GGA-PBEsol gives Br6NiPt in R-3, No. 148 (remark: not the ground state) a lowest optical phonon at the zone centre (negative if imaginary) of 48.39 cm⁻¹.
HSE predicts that the (100) surface plane of Se4SnY2 in C2/m, No. 12 (outermost layer a half-occupied layer of Sn, subsurface Se, from the bulk band edges) has a surface ionization energy of 4.7 eV.
r²SCAN predicts that Ba2Mg6Si3 in P-62m, No. 189 has an interband ε2 (0.5 eV) of 26, an interband ε2 (0.75 eV) of 11, an interband ε2 (1 eV) of 7.5, an interband ε2 (1.25 eV) of 15, an interband ε2 (1.5 eV) of 18 and an interband ε2 (2 eV) of 16.
r²SCAN gives NScZr4 in C2/c, No. 15 a density of 5.76 g/cm³, an energy above competing phases of 63 meV/atom, a cohesive energy of 5.92 eV/atom and a states at Fermi level of 0.95 per eV per atom.
r²SCAN gives Sr2PtAu2 in C2/m a resistivity times mean free path along worst axis of 40.8 ×10⁻¹⁶ Ω m².
r2SCAN+rVV10 predicts that C2H3AgN3O4Re in P-1, No. 2 has an energy above hull of 184 meV/atom, a cohesive energy of 4.87 eV/atom, a density of 4.33 g/cm³ and a formation energy with spin-orbit coupling of -0.626 eV/atom.
PET-MAD-S 1.6 (machine-learned potential) gives AuC6Cu2Na3 in C2/m, No. 12 an energy of formation of 0.2 eV/atom.
r²SCAN gives Au8Sn3Sr3 in Pnnm, No. 58 a states at the Fermi level of 0.30 per eV per atom.